| formula | symmetry | theory | unit cell volume (16 atoms) [Å³] |
|---|---|---|---|
| Cd2Sn2As2BiSb | C2, #5 | CAM-B3LYP | 512.3 |